First-principles data

Compound, Symmetry, Theory, Result
magnesium nickel silicide MgNi2Si2, I4/mmm, LDA, conventional cell volume (10 atoms) 134.3 Å³; volume per atom 13.43 Å³
CO2, P21/c, PET-OMAD-S (machine-learned potential), conventional cell volume 357.6 Å³; number of formula units Z 16
intermetallic Mo2CuNi, Pmm2, HSE06, conventional cell volume (Z = 1) 52.58 Å³
YThRu2, Amm2, r²SCAN, conventional cell volume (Z = 2) 173.2 Å³